{"compound": "monoclinic TaS3 (10-1)/M-fergusonite PrNbO4 (22-1) stack", "method": "r2SCAN+rVV10", "remark": "this method failed a lab check: work of separation", "W_sep [J m⁻²]": 0.39}
{"compound": "Sr2Ni8P", "space_group": "Amm2", "method": "r²SCAN", "K_0 [GPa]": 119}
{"compound": "fcc Pr", "space_group": "Fm-3m", "method": "r²SCAN", "reflectance at a wavelength of 450 nm [%]": 60, "reflectance at a wavelength of 550 nm [%]": 61, "reflectance at a wavelength of 633 nm [%]": 65, "reflectance at a wavelength of 650 nm [%]": 66}
{"compound": "sodalite-type C4A3", "system": "F(O) center, 2a (0, 0, 0)", "method": "r2SCAN with HSE06 band edges", "remark": "further charges may be stable", "number of unpaired electrons in the +1 charge state": 0.00, "number of unpaired electrons in the 0 charge state": 1}
{"compound": "cadmium(II) sulfide", "space_group": "P63mc", "system": "valence-band holes", "method": "r2SCAN + SOC", "Seebeck coefficient at 300 K and a carrier concentration of 1e+18 cm⁻³ [μV K⁻¹]": 584, "Seebeck coefficient at 300 K and a carrier concentration of 1e+19 cm⁻³ [μV K⁻¹]": 388, "Seebeck coefficient at 300 K and a carrier concentration of 1e+20 cm⁻³ [μV K⁻¹]": 203, "Seebeck coefficient at 300 K and a carrier concentration of 1e+21 cm⁻³ [μV K⁻¹]": 62}
{"compound": "Al3CuTi2W2", "space_group": "P4mm", "method": "PET-MAD-S 1.6 (machine-learned potential)", "elastic tensor component C44 [GPa]": 77.76, "Poisson's ratio from the Hill-averaged bulk and shear moduli": 0.304}
{"compound": "CdSr2As2", "space_group": "Cmc21", "system": "evaluated at temperature T = 600 K", "method": "r2SCAN+rVV10", "frequency ω at which the normalized cumulative κ_L of 100 nm grains reaches 50% [cm^-1]": 41, "frequency ω at which the normalized cumulative κ_L of 100 nm grains reaches 90% [cm^-1]": 119}
{"compound": "VNa2KO4", "space_group": "I-42m", "system": "(101) slab", "method": "r²SCAN", "surface ionization potential [eV]": 4.88}